First-principles data

We ran DFT-PBEsol on Sc$_{3}$AlN$_{4}$ (Imm2) and found that its direction-averaged CLTE at 300 K is 6.780 ppm/K, its Grüneisen coefficient at a temperature of 300 K is 1.455, its C$_{P}$(T = 300 K) is 146.72 J/(mol K) and its 298.15 K entropy is 120.32 J/(mol K).

We ran DFT (LDA) on MgCdO$_{2}$ (P4/mmm) and found that its direction-averaged CLTE at 300 K is 14.83 ppm/K, its Grüneisen coefficient at a temperature of 300 K is 2.337, its C$_{P}$(T = 300 K) is 87.56 J/(mol K) and its 298.15 K entropy is 95.64 J/(mol K).

When CrB-type BaPb (Cmcm) is calculated with PET-OMAD-S (machine-learned potential), the frequency of the lowest Γ-point optical mode (negative values denote imaginary frequencies) is 34.44 cm^-1, the direction-averaged CLTE at 300 K is 26.98 ppm/K, the Grüneisen coefficient at a temperature of 300 K is 1.736, the C$_{P}$(T = 300 K) is 51.56 J/(mol K) and the 298.15 K entropy is 114.78 J/(mol K).

We ran PBEsol, quasi-harmonic to first order, at constant pressure, with the electrons' part, if any on Lu$_{2}$O$_{2}$(SO$_{4}$) (C2/c) and found that its isobaric heat capacity C$_{p}$ at 300 K (PBEsol) is 162.9 J/(mol K).